DFT results

Formula, Space group, Method, Result
ordered Mg0.5Cd0.5O, I-42d, HSE06, cell volume (16 atoms) 221.6 Å³; volume per atom 13.85 Å³
wurtzite aluminum phosphide, -, GFN1-xTB (tight binding), cell volume (4 atoms) 86.02 Å³; volume per atom 21.51 Å³
c-boron arsenide, -, PBEsol, cell volume 109.3 Å³; number of atoms in the cell 8
Re, P63/mmc, MACE-MPA-0 (machine-learned potential), cell volume 60.76 Å³; number of atoms in the cell 4; volume per atom 15.19 Å³
KNaSb2Se4, P-1, r2SCAN+rVV10, cell volume 458.1 Å³; number of formula units Z 2
zinc-blende cadmium selenide, F-43m, AFQMC, cell volume 225.3 Å³; number of atoms in the cell 8
SrAu4In6, I-42m, r2SCAN, cell volume (Z = 2) 557.0 Å³
Li3TbTe3, R-3, r2SCAN+rVV10, "cell volume (hexagonal axes, Z = 6) 1152 Å³"
AuGeAs2, C2/m, HSE06, cell volume (Z = 2) 161.3 Å³
SnCd7S2Se6, P4mm, rev-vdW-DF2, cell volume (Z = 1) 367.1 Å³
TlBiS2, R-3m, r2SCANh, cell volume (hexagonal axes) 327.0 Å³; number of formula units Z 3; volume per atom 27.25 Å³
NaTiNBr, R3m, PBEsol, "cell volume (hexagonal axes, Z = 3) 189.6 Å³; volume per atom 15.80 Å³"
ScYAl2N4, P2/m, PET-MAD-S 1.6 (machine-learned potential), cell volume (8 atoms) 84.73 Å³
Nb5Ni2, I4/mmm, HSE06, cell volume (Z = 2) 221.2 Å³
Sr8Ag, I4/mmm, r2SCAN, cell volume 888.4 Å³; number of atoms in the cell 18; volume per atom 49.35 Å³
SnZnSSe, P3m1, PET-OMat-S (machine-learned potential), cell volume 114.6 Å³; number of atoms in the cell 4
CaAu2GaGe, I4mm, PBEsol, cell volume (10 atoms) 200.2 Å³; volume per atom 20.02 Å³
TaV2Ga, P4/mmm, WC, cell volume 58.60 Å³; number of formula units Z 1; volume per atom 14.65 Å³
Ba2SrSnO, P4/mmm, PET-OMAD-S (machine-learned potential), cell volume 150.1 Å³; number of atoms in the cell 5; volume per atom 30.02 Å³
PbSn2ZnSe2S2, Cm, r2SCAN+rVV10+SOC, cell volume (Z = 2) 422.8 Å³
SbO, Pm-3m, MACE-MPA-0 (machine-learned potential), cell volume (6 atoms) 102.2 Å³; volume per atom 17.03 Å³
ScZrP2, Imma, PBEsol, cell volume (32 atoms) 573.9 Å³
Ba2ZrTiSe6, Fm-3m, r2SCAN, cell volume (40 atoms) 1095 Å³
InAsAlN3, P21, PET-OMat-S+D3(BJ) (machine-learned potential), cell volume 156.1 Å³; number of formula units Z 2